Simulation summary

Crystal & Symmetry & Theory & Remark & Result \\
\hline
Sr$_2$ScPO$_6$ & Fm$\bar{3}$m & GGA-PBEsol & - & unit-cell volume (Z = 4) 438.5 Å³ \\
cubic caesium silver bismuth bromide & - & GGA-PBE & - & unit cell volume (40 atoms) 1509 Å³ \\
tetragonal bilayer Ruddlesden–Popper LNO327 & - & r2SCAN+U & - & unit cell volume 301.0 Å³; number of formula units Z 2; volume per atom 12.54 Å³ \\
epsilon-Cu3Sn & Cmcm & HSE06+D3 & - & volume of the unit cell 1074 Å³; number of atoms in the cell 80 \\
ordered HgS$_{0.5}$Te$_{0.5}$ & Pmc2$_1$ & GGA-PBEsol & - & unit cell volume 237.5 Å³; number of atoms in the cell 8 \\
Cd$_6$PbS$_3$Te$_4$ & R3m & PET-MAD-S 1.6 (machine-learned potential) & - & volume of the conventional unit cell (hexagonal axes, Z = 3) 1340 Å³ \\
Eu$_2$(CN$_2$)Cl$_2$ & C2/m & r²SCAN & - & volume of the conventional unit cell 287.0 Å³; number of formula units Z 2; volume per atom 20.50 Å³ \\
Y$_3$IrCu$_2$Al$_3$ & P$\bar{6}$2m & r²SCAN & - & conventional cell volume 173.4 Å³; number of atoms in the cell 9; volume per atom 19.27 Å³ \\
ordered PbSi$_{0.5}$Ge$_{1.5}$ & P3m1 & HSE & - & unit cell volume (6 atoms) 168.1 Å³ \\
hafnium(IV) silicate (HfSiO$_4$) & P2$_1$ & MACE-MPA-0 (machine-learned potential) & - & volume of the unit cell 490.9 Å³; number of formula units Z 4 \\
Ta2GaAl & Pmmm & SevenNet-0 (machine-learned potential) & doubtful: it relaxed to a cell whose proportions differ from the given one's by over 8% & cell volume 66.28 Å³; number of atoms in the cell 4 \\
Fe$_2$Rh$_5$Pd & I4/mmm & GGA-PBEsol & - & cell volume 211.1 Å³; number of atoms in the cell 16; volume per atom 13.20 Å³ \\
Cs$_3$In$_4$B$_4$N$_4$ & P$\bar{6}$m2 & r2SCAN+rVV10 & - & unit-cell volume (Z = 1) 392.6 Å³; volume per atom 26.17 Å³ \\
Mg$_4$Mn$_3$RuAl$_4$ & Immm & GGA-PBEsol & - & cell volume V 434.9 Å³; number of formula units Z 2; volume per atom 18.12 Å³ \\
ordered Ca$_2$IrPtAl$_{0.5}$Ga$_{0.5}$ & C2 & GGA-PBEsol & - & volume of the unit cell (20 atoms) 406.3 Å³ \\
WMoTe4 & Pmmn & rVV10 & - & unit cell volume 319.4 Å³; number of formula units Z 2 \\
LaSc$_2$NiRh$_2$Sn$_3$ & Amm2 & r²SCAN & - & unit-cell volume (Z = 2) 357.1 Å³ \\
TiNbWAl & P4mm & HISS+SOC & - & conventional cell volume 65.11 Å³; number of atoms in the cell 4 \\
TaMo$_3$ & Cmmm & EAM (force field) & - & cell volume V 128.9 Å³; number of formula units Z 2 \\
K$_2$AcLaSe$_4$ & P2/m & HSE & - & volume of the unit cell (Z = 1) 269.1 Å³ \\
Al$_2$AsBi & I$\bar{4}$2d & GGA-PBEsol & - & unit cell volume (16 atoms) 431.4 Å³ \\
RbCrCl$_3$ & Cmcm & r2SCAN+U+rVV10 & - & conventional cell volume (Z = 4) 514.4 Å³ \\
B2 FeCo & - & GGA-PBE & - & volume of the conventional unit cell (2 atoms) 22.94 Å³ \\
Mn3Ni4Al & I4/mmm & GGA-PBEsol & - & cell volume (Z = 2) 181.1 Å³; volume per atom 11.32 Å³ \\